{"formula": "BiTaO₄", "sg": "P2₁", "xc": "DFT-r2SCAN", "conventional cell volume (Z = 2) [Å³]": 147.4}
{"formula": "LaYTl₂Te₄", "sg": "P2/m", "xc": "PET-MAD-S 1.6 (machine-learned potential)", "conventional cell volume (8 atoms) [Å³]": 294.0}
{"formula": "Bi2Ge2S5", "sg": "P-3m1", "xc": "rev-vdW-DF2", "conventional cell volume [Å³]": 210.7, "number of atoms in the cell": 9, "volume per atom [Å³]": 23.41}
{"formula": "KCuGaF₆", "sg": "P4̄2₁m", "xc": "DFT-r2SCAN", "conventional cell volume [Å³]": 244.8, "number of formula units Z": 2}
{"formula": "CsMg₂(BF₄)₅", "sg": "C2/m", "xc": "DFT-r2SCAN", "conventional cell volume [Å³]": 1446, "number of atoms in the cell": 112}
{"formula": "TbOF", "sg": "P2₁/c", "xc": "r²SCAN+rVV10", "conventional cell volume (12 atoms) [Å³]": 170.9, "volume per atom [Å³]": 14.24}
{"formula": "Cu₄Zn₂SiGeS₈", "sg": "C2", "xc": "DFT-HSE06", "conventional cell volume [Å³]": 596.3, "number of formula units Z": 2}
{"formula": "Ta₂TiSi₆", "sg": "C222", "xc": "DFT-PBEsol", "conventional cell volume (Z = 2) [Å³]": 254.7}